{"formula": "K3CdB5O10", "sg": "P21/c", "xc": "B3LYP", "remark": "it relaxed far from the starting structure", "formation enthalpy [eV per atom]": -2.46}
{"formula": "CeS₂Cl₂", "sg": "C2/m, #12", "xc": "r²SCAN+rVV10", "VB effective density of states at 300 K [cm^-3]": 9.9e+20, "ΔE(VB1–VB2) [eV]": 0.43}
{"formula": "Hf₂TiNi₄Sb₄", "sg": "I4̄2m, #121", "xc": "r²SCAN", "max. EO coefficient rij [pm/V]": 0.98, "maximum electro-optic figure of merit n³r [pm/V]": 77.6, "maximum electro-optic figure of merit n³r/ε (ε along the field) [pm/V]": 3.44}
{"formula": "MgAg₄Ga₃", "sg": "C2/m, #12", "xc": "r²SCAN", "partial DOS of Ag 4d states at EF per eV and Ag atom": 0.055, "partial DOS of Ga 4s states at EF per eV and Ga atom": 0.12, "partial DOS of Ga 4p states at EF per eV and Ga atom": 0.39}